Crystal & Space group & Case & Functional & Remark & Result \\
\hline
calcite-type scandium orthoborate & - & point defect F$_{\mathrm{O}}$ & r2SCAN with HSE06 band edges & - & unpaired electron number in the q = +1 state 0.00; unpaired electron number in the q = 0 state 1; unpaired electron number in the q = -1 state 0.00 \\
ordered Cd$_{0.25}$Zn$_{0.75}$Se & No. 215 & point defect Li$_{\mathrm{Cd}}$ & r2SCAN with HSE06 band edges & further charges may be stable & unpaired electron number in the q = 0 state 1; unpaired electron number in the q = -1 state 0.00 \\
Ca$_2$LaNbO$_6$ & No. 7 & point defect Li$_{\mathrm{Ca}}$, at (0.23, 0.25, 0.75), Wyckoff 2a & r2SCAN with HSE06 band edges & further charges may be stable & unpaired electron number in the q = +2 state 1; unpaired electron number in the q = +1 state 0.00; unpaired electron number in the q = -1 state 0.00 \\
Li$_5$TaO$_5$ & No. 12 & point defect C$_{\mathrm{O}}$, Wyck. 2d, x/a = 0, y/b = 0.5, z/c = 0.5 & r2SCAN with HSE06 band edges & further charges may be stable & unpaired electron number in the q = +4 state 0.00; unpaired electron number in the q = +2 state 0.00; unpaired electron number in the q = +1 state 1; unpaired electron number in the q = -1 state 1; unpaired electron number in the q = -2 state 0.00 \\
ullmannite-type BiIrSe & - & point defect V$_{\mathrm{Ir}}$ & r2SCAN with HSE06 band edges & further charges may be stable & unpaired electron number in the q = 0 state 1; unpaired electron number in the q = -1 state 2; unpaired electron number in the q = -2 state 1; unpaired electron number in the q = -3 state 0.00 \\
Sr$_2$(CN$_2$)Cl$_2$ & No. 12 & point defect O$_{\mathrm{N}}$ & r2SCAN with HSE06 band edges & further charges may be stable & unpaired electron number in the q = +1 state 0.00; unpaired electron number in the q = 0 state 1; unpaired electron number in the q = -1 state 0.00 \\
Ag2SnSeS2 & Cmc21 & F on Se's site & r2SCAN+rVV10 with HSE06 band edges & - & unpaired electron number in the q = +1 state 0.00; unpaired electron number in the q = 0 state 1; unpaired electron number in the q = -1 state 0.00 \\
ilmenite-type zinc metatitanate & - & point defect Ti$_{\mathrm{i}}$ & r2SCAN with HSE06 band edges & further charges may be stable & unpaired electron number in the q = +4 state 0.00; unpaired electron number in the q = +3 state 1; unpaired electron number in the q = +2 state 0.00 \\